{"formula": "CuIn2Se4", "sg": "C2/m", "xc": "r²SCAN+rVV10", "occupied Se 4p band center relative to the Fermi level [eV]": -3.08}
{"formula": "RuLaSr2O6", "sg": "C2/m, No. 12", "xc": "DFT-r2SCAN", "conduction-band effective mass 2° off the bc-plane normal [m₀]": 0.77, "electron effective mass at 2° from the c axis [m₀]": 1.4, "electron mass parallel to the b-axis [m₀]": 1.4}
{"formula": "Chevrel-phase Mo6TbS8", "xc": "DFT-r2SCAN", "average imaginary part of the interband relative permittivity (800–2500 nm)": 3.0}
{"formula": "Bi2LaF11", "sg": "Ibam, No. 72", "xc": "DFT-r2SCAN", "La 5d contribution to N(E_F) in states per eV per La atom": 0.029, "La 4f contribution to N(E_F) in states per eV per La atom": 0.009, "Bi 6s contribution to N(E_F) in states per eV per Bi atom": 0.18, "Bi 6p contribution to N(E_F) in states per eV per Bi atom": 0.014, "F 2p contribution to N(E_F) in states per eV per F atom": 0.057}
{"formula": "Cu2PdNi", "sg": "P4/mmm, No. 123", "xc": "DFT-r2SCAN", "resistivity–mean free path product along the worst axis [×10⁻¹⁶ Ω m²]": 13.3}
{"formula": "Al3PtNb2(10-10) slab", "sg": "P63/mmc, No. 194", "case": "9.0 Å film", "xc": "DFT-r2SCAN", "average distance from each atom to its closest neighbor [angstrom]": 2.611, "extent of the slab's atomic coordinates along the surface normal [angstrom]": 7.748, "minimum interatomic distance [angstrom]": 2.427}
{"formula": "Bi5SnLa2", "sg": "Cmmm, No. 65", "xc": "r²SCAN+rVV10", "elastic stiffness constant C11 [GPa]": 64.4, "elastic stiffness constant C12 [GPa]": 55.9, "elastic stiffness constant C13 [GPa]": 53.3, "elastic stiffness constant C22 [GPa]": 69.2, "elastic stiffness constant C23 [GPa]": 53.2, "elastic stiffness constant C33 [GPa]": 66.7}
{"formula": "amorphous La2Si2O7", "case": "interstitial O", "xc": "DFT-HSE06", "remark": "this method missed its lab check; a learned potential made the glass; only 2 of 6 sites gave a value", "trap level σ over sites (vertical transition 0 → +1, energies from E_v) [eV]": 0.01}
{"formula": "pyrophanite (MnTiO3)", "sg": "R-3", "case": "(10-14) surface", "xc": "DFT-r2SCAN", "surface formation energy [J/m²]": 0.95}
{"formula": "Ga4PdSr2Ge3", "sg": "P-4m2, No. 115", "xc": "DFT-r2SCAN", "resistivity–mean free path product along the worst axis [×10⁻¹⁶ Ω m²]": 108}
{"formula": "PbTeF6", "sg": "P21/c", "xc": "DFT-r2SCAN", "energy spacing of the two uppermost valence bands [eV]": 0.00}
{"formula": "Ti2AgSn", "sg": "P4/mmm", "xc": "DFT-r2SCAN", "zz component of the Sn electric-field-gradient tensor in its principal axis system [×10²¹ V/m²]": -12.2, "asymmetry parameter of the electric field gradient at Sn": 0.00}
{"formula": "La2AgGa", "sg": "P4/mmm", "xc": "DFT-r2SCAN", "imaginary part of the dielectric constant due to interband transitions at 0.5 eV": 37, "imaginary part of the dielectric constant due to interband transitions at 0.75 eV": 42, "imaginary part of the dielectric constant due to interband transitions at 1 eV": 40, "imaginary part of the dielectric constant due to interband transitions at 1.25 eV": 43, "imaginary part of the dielectric constant due to interband transitions at 1.5 eV": 27, "imaginary part of the dielectric constant due to interband transitions at 2 eV": 20}
{"formula": "SnAl4Cu15", "sg": "P4/m, No. 83", "xc": "DFT-r2SCAN", "average energy of a set of vacancies [eV]": 0.66}
{"formula": "SbS24I3", "sg": "R3m, No. 160", "xc": "r²SCAN+rVV10", "enthalpy of formation [eV per atom]": -0.05}
{"formula": "Bi3TeO9B", "sg": "P63, No. 173", "case": "Bi-site Sn (Sn_Bi), in the growth that favours it most", "xc": "r²SCAN with HSE06 band edges", "formation energy (charge 0, Fermi level at VBM) [eV]": 2.15, "formation energy (charge -1, Fermi level at VBM) [eV]": 4.35}
{"formula": "Ba2BiGa11O20", "sg": "Cm", "xc": "r²SCAN shifted to the HSE06 gap + SOC", "b-axis refractive index at 589 nm": 1.88, "refractive index at 589 nm for light polarized at 34° to a": 1.88, "refractive index at 52° from [001] at a wavelength of 589 nm": 1.90}
{"formula": "Fe2Cr(10-12) slab", "sg": "P-3m1, No. 164", "xc": "DFT-r2SCAN", "surface formation energy [J/m²]": 2.40}
{"formula": "Ta9VO25", "sg": "I-4", "xc": "GW (G₀W₀@r²SCAN)", "computed energy band gap [eV]": 4.41}
{"formula": "SrSiAs2O8", "sg": "C2/m, No. 12", "xc": "DFT-r2SCAN", "electron band mass [m₀]": 0.48}
{"formula": "CuZr4O2", "sg": "Cmcm, No. 63", "xc": "DFT-r2SCAN", "K_0 [GPa]": 172}
{"formula": "Ni4SiB", "sg": "Pnma, No. 62", "xc": "DFT-r2SCAN", "average imaginary part of the interband relative permittivity (800–2500 nm)": 27}
{"formula": "La2ZnTi2O8", "sg": "P-4m2", "xc": "DFT-r2SCAN", "highest longitudinal piezoelectric constant e [C/m²]": 0.20, "piezoelectric coefficient d_33 maximized over crystal orientation [pC/N]": 1.6, "maximum shear piezoelectric response d_shear [pC/N]": 3.5, "absolute hydrostatic piezoelectric constant d_h [pC/N]": 0.0, "longitudinal g_max [mV m/N]": 7.8, "largest squared electromechanical coupling coefficient for thickness vibration [%]": 0.1}
{"formula": "Mg2Ag8Zn", "sg": "Imm2", "xc": "DFT-r2SCAN", "resistivity–mean free path product along the worst axis [×10⁻¹⁶ Ω m²]": 11.4}